First-principles data

| compound | space group | theory | result |
|---|---|---|---|
| Heusler Co2TaGa | - | DFT-r2SCAN | DOS at the Fermi level (SOC included) 0.19 per eV per atom |
| hexagonal Zr6CoSb2 | P-62m | DFT-r2SCAN | DOS at the Fermi level (SOC included) 0.66 per eV per atom |
| NiIr2O6 | P42/mnm | r2SCAN+U | DOS at the Fermi level (SOC included) 0.39 per eV per atom |
| CaScPt2Al | I-4m2 | DFT-r2SCAN | DOS at the Fermi level (SOC included) 0.45 per eV per atom; cohesive energy with SOC 5.09 eV/atom |
| tetragonal La2MgPt3Zn4 | P-4m2 | DFT-r2SCAN | DOS at the Fermi level (SOC included) 0.52 per eV per atom; cohesive energy with SOC 3.83 eV/atom |
| Au2CuAl | Fm-3m | DFT-r2SCAN | DOS at the Fermi level (SOC included) 0.25 per eV per atom |
| SrYIr4 | F-43m | DFT-r2SCAN | DOS at the Fermi level (SOC included) 0.93 per eV per atom |
| hexagonal Sc5MgBi3 | P63/mcm | DFT-r2SCAN | DOS at the Fermi level (SOC included) 0.67 per eV per atom |
| Pd2Pt3Cu4 | C2/m | DFT-r2SCAN | DOS at the Fermi level (SOC included) 0.69 per eV per atom |
| tetragonal Sr2Ca4Sb3F2 | I4/mmm | r2SCAN+rVV10 | DOS at the Fermi level (SOC included) 0.45 per eV per atom |
| ScHf2Zr | R3m | DFT-r2SCAN | DOS at the Fermi level (SOC included) 1.27 per eV per atom; cohesive energy with SOC 5.36 eV/atom |
| tetragonal VW2Cr | P4/mmm | DFT-r2SCAN | DOS at the Fermi level (SOC included) 0.43 per eV per atom; cohesive energy with SOC 5.81 eV/atom |
| orthorhombic SrPtGe2 | Cmcm | DFT-r2SCAN | DOS at the Fermi level (SOC included) 0.41 per eV per atom |
| tetragonal TaV2Al4 | I4/mmm | DFT-r2SCAN | DOS at the Fermi level (SOC included) 0.57 per eV per atom; cohesive energy with SOC 4.76 eV/atom |
| cubic In4Sb3As | P-43m | r2SCAN+rVV10 | DOS at the Fermi level (SOC included) 0.00 per eV per atom |
| orthorhombic Ir6CuGa5 | Cmmm | DFT-r2SCAN | DOS at the Fermi level (SOC included) 0.21 per eV per atom |
| WRu5Ga4 | P4/mmm | DFT-r2SCAN | DOS at the Fermi level (SOC included) 0.77 per eV per atom |
| tetragonal Ir2ZnAl | P4/mmm | DFT-r2SCAN | DOS at the Fermi level (SOC included) 0.24 per eV per atom; cohesive energy with SOC 5.11 eV/atom |
| tetragonal Ta3V4Sn | P4/mmm | DFT-r2SCAN | DOS at the Fermi level (SOC included) 0.63 per eV per atom |
| IrPtZn4Si2 | P-6m2 | DFT-r2SCAN | DOS at the Fermi level (SOC included) 0.14 per eV per atom; cohesive energy with SOC 3.75 eV/atom |
| tetragonal FePt2Be | P4/mmm | DFT-r2SCAN | DOS at the Fermi level (SOC included) 0.34 per eV per atom; cohesive energy with SOC 5.23 eV/atom |
| Fe4Rh5Au | P4/mmm | DFT-r2SCAN | DOS at the Fermi level (SOC included) 0.48 per eV per atom |
| Y3Mg3IrPt2 | P-62m | DFT-r2SCAN | DOS at the Fermi level (SOC included) 0.59 per eV per atom; cohesive energy with SOC 4.67 eV/atom |
| tetragonal Sc2Pt9Ag | P4/mmm | DFT-r2SCAN | DOS at the Fermi level (SOC included) 0.94 per eV per atom |
| hexagonal Hf6RuSi2 | P-62m | DFT-r2SCAN | DOS at the Fermi level (SOC included) 0.98 per eV per atom; cohesive energy with SOC 6.29 eV/atom |
| monoclinic Sr2Au6InAl | C2/m | DFT-r2SCAN | DOS at the Fermi level (SOC included) 0.40 per eV per atom |
| tetragonal ThFePN | P4/nmm | DFT-r2SCAN | DOS at the Fermi level (SOC included) 0.04 per eV per atom |
| monoclinic Ba3PtSn3 | C2/m | DFT-r2SCAN | DOS at the Fermi level (SOC included) 0.51 per eV per atom |
| cubic ScRhPdSn | F-43m | DFT-r2SCAN | DOS at the Fermi level (SOC included) 0.58 per eV per atom |
| orthorhombic Ca6Cu2Sn | Immm | DFT-r2SCAN | DOS at the Fermi level (SOC included) 0.50 per eV per atom |
| orthorhombic Au2SnBi | Pmmn | r2SCAN+rVV10 | DOS at the Fermi level (SOC included) 0.39 per eV per atom |
| Sr4SbAsN | Cmcm | r2SCAN+rVV10 | DOS at the Fermi level (SOC included) 0.50 per eV per atom |